Calculated properties

Ag2GaAlS4 in I-4, electrons
functional: r2SCAN + SOC
600 K Seebeck coefficient when doped to 1e+18 carriers per cubic centimeter: -391 μV K⁻¹
600 K Seebeck coefficient when doped to 1e+19 carriers per cubic centimeter: -202 μV K⁻¹
600 K Seebeck coefficient when doped to 1e+20 carriers per cubic centimeter: -66 μV K⁻¹

orthorhombic CoPtW in Imm2, #44
functional: r2SCAN
avg. Bader vol. (W): 13.5 Å³
avg. Bader vol. (Co): 10.9 Å³
avg. Bader vol. (Pt): 17.0 Å³

Nb5Cr4Mn in P4/mmm
functional: r2SCAN
volume per atom: 14.8 Å³ per atom

rhombohedral Am3BiO14Ru4 in R-3m, #166, 99Ru Mössbauer parameters
functional: r2SCAN
average isomer shift relative to Ru metal: -0.33 mm/s

CaYPt4 in F-43m
functional: r2SCAN
DOS at the Fermi level (SOC included): 0.80 per eV per atom
E_coh with spin-orbit coupling: 5.54 eV per atom

Y3ScS6 in P21/m, holes
functional: r2SCAN + SOC
maximum PF/τ at 300 K: 5.2 ×10¹⁰ W/(m K² s)
maximum PF/τ at 600 K: 9.7 ×10¹⁰ W/(m K² s)
maximum PF/τ at 900 K: 12 ×10¹⁰ W/(m K² s)

orthorhombic CaF8Mg2V in Cmmm, #65, calculated at 600 K
functional: r2SCAN+U
median phonon MFP for thermal transport: 4.3 nm
median phonon group velocity (heat-carrying modes): 3.2 km s⁻¹
median relaxation time of heat-carrying phonons: 1.3 ps

tetragonal Ga2TiV5 in P-4m2, #115
functional: r2SCAN
average Bader charge of Ti: 0.97 e
average Bader charge of V: 0.33 e
average Bader charge of Ga: -1.30 e

MgSn(SO4)2 in C2/m
functional: r2SCAN shifted to the HSE06 gap
direct absorption onset at α = 1 μm⁻¹: 5.62 eV
calculated optical absorption onset relative to Eg: 0.22 eV
direct absorption onset at α = 10 μm⁻¹: 5.63 eV
589 nm absorption coefficient due to k-conserving transitions: 0.00 per μm
ideal solar cell efficiency for a 0.5 μm thick absorber with direct absorption only: 0.0 %

tetragonal Al5AsN4 in I-4m2, #119
functional: HSE06
heat of formation: -1.07 eV per atom

hexagonal InN3Sc4 in P63/mmc, #194, neutral interstitial scandium, periodic cell with 48 atoms
functional: PBEsol
density of states N(E) averaged over approximately EF ± 0.4 eV: 0.289 states/eV per atom

tetragonal GaO in P41212, #92, (110) surface plane, outermost layer O, subsurface GaO
functional: r2SCAN
energy of occupied surface states above the valence band maximum: 0.21 eV
empty surface state depth below EC: 0.64 eV
tensile surface stress τ averaged over in-plane directions: 0.6 N/m